Simulation summary

When NbWMo2Si8 (Pmmm) is calculated with HSE06 hybrid DFT, the theoretical band gap is 0.00 eV.
When GaAl5Sb6 (Pmm2) is calculated with PBEsol+D3(BJ), the theoretical band gap is 0.99 eV.
We ran r2SCAN meta-GGA on spinel CoNi2O4 (Fd-3m) and found that its theoretical band gap is 0.00 eV.
We ran HSE06 hybrid DFT on WAs2 (P6422) and found that its theoretical band gap is 0.00 eV.
When SrMg2Sb2O8 (P-3) is calculated with PBEsol+D3(BJ), the theoretical band gap is 2.36 eV.
We ran HSE06 hybrid DFT on CsNaMoBr6 (P312) and found that its theoretical band gap is 1.24 eV.
When Ba7CaIr2O12 (R32) is calculated with HSE06 hybrid DFT, the theoretical band gap is 1.33 eV.
We ran HSE06+D3(BJ) on C26H26S2 (P-1) (at 4 GPa) (remark: doubtful: the cell isn't fully relaxed) and found that its theoretical band gap is 2.83 eV.
When K2TeS2 (Cmc21) is calculated with DD-r2SCANH with spin-orbit coupling, the theoretical band gap is 2.14 eV.
When MgAl10O16 (R3m) is calculated with DFT (PBEsol), the theoretical band gap is 4.52 eV.
When In3AlP2Sb2 (C2) is calculated with HSE06 hybrid DFT, the theoretical band gap is 0.70 eV.
When Ga2HfTaN5 (Pm) is calculated with r2SCAN meta-GGA, the theoretical band gap is 1.86 eV.
When Hf3Pd2Si3 (Cmcm) is calculated with HSE06 hybrid DFT, the theoretical band gap is 0.00 eV.
When LiCu2BP2O8(OH)2 (P212121) is calculated with HSE06 hybrid DFT, the theoretical band gap is 4.09 eV.
When LaCoSi3 (Fmm2) is calculated with HSE06 hybrid DFT, the theoretical band gap is 0.00 eV.
We ran r2SCAN+rVV10 on La8As4PS3 (R-3m) and found that its theoretical band gap is 0.00 eV.
When Ga2GeBr6Cl2 (P-3) is calculated with HSE06 hybrid DFT, the theoretical band gap is 3.63 eV.
When Y2O2Te (I4/mmm) is calculated with HSE06 hybrid DFT, the theoretical band gap is 1.65 eV.
We ran r2SCAN meta-GGA on TiRhPdCu (Pmmm) and found that its theoretical band gap is 0.00 eV.
When Ni15Zn4Sb (P4/mmm) is calculated with r2SCAN meta-GGA, the theoretical band gap is 0.00 eV.
We ran HSE06 hybrid DFT on AgGa3As2Se2 (P-4m2) and found that its theoretical band gap is 0.91 eV.
We ran HSE06 hybrid DFT on GaB3N3As (P3m1) (remark: doubtful) and found that its theoretical band gap is 0.49 eV.
We ran HSE06 hybrid DFT on K2ZnPu3O12 (P-1) and found that its theoretical band gap is 2.46 eV.
We ran r2SCAN meta-GGA on In2GaAsP2 (Imm2) and found that its theoretical band gap is 0.96 eV.